Q: What does DFT (PBEsol) give for BeCuAgSnTe4 (I-4)?
A: The conventional cell volume (16 atoms) is 444.8 Å³.

Q: What does r2SCAN meta-GGA give for Pd4Ho3Ge4 (Immm, no. 71)?
A: The unit-cell volume (Z = 2) is 404.8 Å³ and the volume per atom is 18.40 Å³.

Task: estimate the r2SCAN meta-GGA result for Co2Mn3Ge5 (P6/mmm, no. 191).
Answer: unit cell volume (Z = 3) 434.4 Å³

Task: estimate the r2SCAN+rVV10 result for PuInPbBr6 (P-31c, no. 163).
Answer: cell volume V 673.4 Å³ and number of atoms in the cell 18

Task: estimate the PBE+D3 result for Mg2PCl (R3m).
Answer: unit cell volume (hexagonal axes, Z = 3) 303.6 Å³

Task: estimate the PET-OMAD-S (machine-learned potential) result for HgSr (Pm-3m, no. 221).
Answer: volume of the conventional unit cell (Z = 1) 59.97 Å³ and volume per atom 29.98 Å³

Q: What does PET-OMat-S (machine-learned potential) give for Al4GaInSc6N12 (P-1, no. 2)?
A: The volume of the unit cell (Z = 1) is 252.1 Å³.

Q: What does r2SCAN meta-GGA give for TaNb2VIr4Ge4 (Pm)?
A: The unit-cell volume is 184.7 Å³ and the number of atoms in the cell is 12.

Task: estimate the PBEsol+D3(BJ) result for CdHg3Mg2O6 (P1).
Answer: volume of the unit cell (Z = 1) 178.5 Å³ and volume per atom 14.87 Å³

Q: What does r2SCAN+rVV10 give for CdPb2O2IBr (Cm, no. 8)?
A: The unit cell volume is 339.1 Å³ and the number of atoms in the cell is 14.

Task: estimate the rigid-ion Morse (force field) result for Zr2Sr3BaO8 (Amm2, no. 38).
Answer: unit cell volume (28 atoms) 452.3 Å³ and volume per atom 16.15 Å³

Task: estimate the r2SCAN+rVV10 result for SnGeSeS (P63mc, no. 186).
Answer: conventional cell volume 203.8 Å³, number of atoms in the cell 8 and volume per atom 25.47 Å³

Task: estimate the r2SCAN meta-GGA result for AuInI2 (C2/m, no. 12).
Answer: volume of the conventional unit cell (Z = 2) 322.1 Å³

Task: estimate the PET-OMat-S (machine-learned potential) result for BiLa4S7 (P-4m2, no. 115).
Answer: unit cell volume (12 atoms) 289.7 Å³

Task: estimate the r2SCAN meta-GGA result for ThIr2Si2 (P4/nmm).
Answer: unit cell volume 173.3 Å³, number of formula units Z 2 and volume per atom 17.33 Å³

Task: estimate the r2SCAN meta-GGA result for ZnMgYCa (P4mm, no. 99).
Answer: unit-cell volume (Z = 1) 105.3 Å³

Q: What does DFT (PBEsol) give for hcp rhodium (P63/mmc, no. 194)?
A: The conventional cell volume (2 atoms) is 27.17 Å³.

Task: estimate the r2SCAN meta-GGA result for Zn2Ir2BaB (P4/mmm, no. 123).
Answer: volume of the unit cell (Z = 1) 105.8 Å³

Q: What does MACE-MPA-0 (machine-learned potential) give for TiYSi (P4/nmm, no. 129)?
A: The volume of the conventional unit cell (Z = 2) is 121.8 Å³.

Task: estimate the HSE06 hybrid DFT result for cubic CaTiO3 (Pm-3m).
Answer: volume of the conventional unit cell 56.74 Å³ and number of formula units Z 1

Q: What does r2SCAN meta-GGA give for Mo3Ge2Si4 (I4/mmm, no. 139)?
A: The unit cell volume is 250.6 Å³ and the number of formula units Z is 2.

Q: What does DFT-LDA give for GaAl3Mg2O8 (R-3m, no. 166)?
A: The unit cell volume (hexagonal axes) is 402.5 Å³ and the number of atoms in the cell is 42.

Task: estimate the PET-OMat-S (machine-learned potential) result for Ta2Rh2In (I4/mmm).
Answer: unit-cell volume 172.1 Å³ and number of atoms in the cell 10

Q: What does PET-OMAD-S (machine-learned potential) give for Cu2AgAsTe4 (I-42m, no. 121)?
A: The volume of the conventional unit cell (16 atoms) is 439.6 Å³ and the volume per atom is 27.47 Å³.